Simulation summary

## TiPt6Sn (P4/mmm)
HSE12s+SOC results
cell volume V (8 atoms): 123.5 Å³
volume per atom: 15.44 Å³

## B82 Ni2In
PET-OMat-S (machine-learned potential) results
cell volume V: 84.05 Å³
number of formula units Z: 2

## Lu2ScZrP4 (P2/m)
PBEsol results
cell volume V: 151.8 Å³
number of atoms in the cell: 8

## K2VCl4F (P4/mmm)
r2SCAN+U+rVV10 results
cell volume V (Z = 1): 199.5 Å³
volume per atom: 24.94 Å³